DFT results

Q: What does r²SCAN+rVV10 with HSE06 band edges give for the P4<sub>2</sub>/mnm MgF<sub>2</sub>(101)/Pnma BeAl<sub>2</sub>O<sub>4</sub>(100) heterointerface?
A: The valence band lineup (MgF<sub>2</sub> measured from BeAl<sub>2</sub>O<sub>4</sub>) is -2.67 eV and the conduction band lineup (MgF<sub>2</sub> measured from BeAl<sub>2</sub>O<sub>4</sub>) is -1.44 eV.

Task: estimate the r²SCAN+rVV10 with HSE06 band edges result for I-42d MgSiAs2(001) on C2/c SrGa4O7(100).
Answer: valence band lineup (MgSiAs<sub>2</sub> measured from SrGa<sub>4</sub>O<sub>7</sub>) 2.00 eV and conduction band lineup (MgSiAs<sub>2</sub> measured from SrGa<sub>4</sub>O<sub>7</sub>) -0.617 eV

Task: estimate the r²SCAN+rVV10 with HSE06 band edges result for the P2<sub>1</sub>/c NdS<sub>2</sub>(100)/Pnma Sb<sub>2</sub>Se<sub>3</sub>(100) heterointerface (remark: 4f levels left out).
Answer: valence band lineup (NdS<sub>2</sub> measured from Sb<sub>2</sub>Se<sub>3</sub>) -0.183 eV and conduction band lineup (NdS<sub>2</sub> measured from Sb<sub>2</sub>Se<sub>3</sub>) -0.508 eV

Q: What does r²SCAN+rVV10 with HSE06 band edges give for Fm-3m NaCl(100) on Pnma YScO3(001), fit 2?
A: The valence band lineup (NaCl measured from YScO<sub>3</sub>) is -2.07 eV and the conduction band lineup (NaCl measured from YScO<sub>3</sub>) is -1.69 eV.

Q: What does r²SCAN+rVV10 with HSE06 band edges give for Pm-3m Ca3SnO(110) on Fm-3m PbTe(100)?
A: The valence band lineup (Ca<sub>3</sub>SnO measured from PbTe) is 1.55 eV and the conduction band lineup (Ca<sub>3</sub>SnO measured from PbTe) is 1.41 eV.

Q: What does r²SCAN+rVV10 with HSE06 band edges give for the Pm-3m BaZrO<sub>3</sub>(110)/Pnma BaCeO<sub>3</sub>(001) heterointerface?
A: The valence band lineup (BaZrO<sub>3</sub> measured from BaCeO<sub>3</sub>) is -0.44 eV and the conduction band lineup (BaZrO<sub>3</sub> measured from BaCeO<sub>3</sub>) is 0.34 eV.

Task: estimate the r²SCAN+rVV10 with HSE06 band edges result for the I-42d ZnGeP<sub>2</sub>(100)/Pnma CaMnO<sub>3</sub>(010) heterointerface.
Answer: valence band lineup (ZnGeP<sub>2</sub> measured from CaMnO<sub>3</sub>) 1.62 eV and conduction band lineup (ZnGeP<sub>2</sub> measured from CaMnO<sub>3</sub>) 1.58 eV

Task: estimate the r²SCAN+rVV10 with HSE06 band edges result for the Fm-3m KCl(100)/P6<sub>3</sub>/mmc WSe<sub>2</sub>(0001) heterointerface.
Answer: valence band lineup (KCl measured from WSe<sub>2</sub>) -2.20 eV and conduction band lineup (KCl measured from WSe<sub>2</sub>) 2.98 eV

Task: estimate the r²SCAN+rVV10 with HSE06 band edges result for the I222 Ag<sub>2</sub>BaSnS<sub>4</sub>(001)/I4<sub>1</sub>/a CaMoO<sub>4</sub>(112) heterointerface.
Answer: valence band lineup (Ag<sub>2</sub>BaSnS<sub>4</sub> measured from CaMoO<sub>4</sub>) 3.66 eV and conduction band lineup (Ag<sub>2</sub>BaSnS<sub>4</sub> measured from CaMoO<sub>4</sub>) 0.158 eV

Q: What does r²SCAN+rVV10 with HSE06 band edges give for R-3c LaAlO3(10-14) on P-4m2 CdZnTe2(100) [zincblende (110)]?
A: The valence band lineup (LaAlO<sub>3</sub> measured from CdZnTe<sub>2</sub>) is -2.91 eV and the conduction band lineup (LaAlO<sub>3</sub> measured from CdZnTe<sub>2</sub>) is 0.81 eV.

Task: estimate the r²SCAN+rVV10 with HSE06 band edges result for the I-42d AgAlSe<sub>2</sub>(110)/I-42d AgInS<sub>2</sub>(110) heterointerface, coincidence cell 2 (remark: not checked against measurements).
Answer: valence band lineup (AgAlSe<sub>2</sub> measured from AgInS<sub>2</sub>) -0.01 eV and conduction band lineup (AgAlSe<sub>2</sub> measured from AgInS<sub>2</sub>) 0.85 eV

Q: What does r²SCAN+rVV10 with HSE06 band edges give for the P-6m2 GaSe(0001)/R-3m Bi<sub>2</sub>Te<sub>3</sub>(0001) heterointerface?
A: The valence band lineup (GaSe measured from Bi<sub>2</sub>Te<sub>3</sub>) is -0.116 eV and the conduction band lineup (GaSe measured from Bi<sub>2</sub>Te<sub>3</sub>) is 1.40 eV.

Q: What does r²SCAN+rVV10 with HSE06 band edges give for the F-43m CdS(110)/F-43m BAs(110) heterointerface?
A: The valence band lineup (CdS measured from BAs) is -1.74 eV and the conduction band lineup (CdS measured from BAs) is -1.38 eV.

Q: What does r²SCAN+rVV10 with HSE06 band edges give for I-42m Cu2ZnGeS4(110) on Pnma LaGaO3(001)?
A: The valence band lineup (Cu<sub>2</sub>ZnGeS<sub>4</sub> measured from LaGaO<sub>3</sub>) is 2.78 eV and the conduction band lineup (Cu<sub>2</sub>ZnGeS<sub>4</sub> measured from LaGaO<sub>3</sub>) is -1.06 eV.

Task: estimate the r²SCAN+rVV10 with HSE06 band edges result for the P4mm BaTiO<sub>3</sub>(110)/Pca2<sub>1</sub> Bi<sub>2</sub>MoO<sub>6</sub>(100) heterointerface.
Answer: valence band lineup (BaTiO<sub>3</sub> measured from Bi<sub>2</sub>MoO<sub>6</sub>) -0.05 eV and conduction band lineup (BaTiO<sub>3</sub> measured from Bi<sub>2</sub>MoO<sub>6</sub>) 0.19 eV

Task: estimate the r²SCAN+rVV10 with HSE06 band edges result for the P6<sub>3</sub>mc AlN(0001)B/P6<sub>3</sub>/mmc MoTe<sub>2</sub>(0001) heterointerface, coincidence cell 2.
Answer: valence band lineup (AlN measured from MoTe<sub>2</sub>) -0.690 eV and conduction band lineup (AlN measured from MoTe<sub>2</sub>) 3.75 eV